Computed values

crystal; space group; theory; largest acousto-optic figure of merit for longitudinal sound [10⁻¹⁵ s³/kg]; largest Brillouin figure n⁷p²/ρv [10⁻⁹ m² s/kg]; change of the mean refractive index with pressure [10⁻³ per GPa]; largest stress-optic coefficient [per TPa]
tetragonal lanthanum hydride oxide (LaHO); P4/nmm; r2SCAN+rVV10; 1.30; 86.0; 2.97; 6.88
wakefieldite (yttrium vanadate); -; r2SCAN+rVV10; 2.29; 180; 2.72; 15.67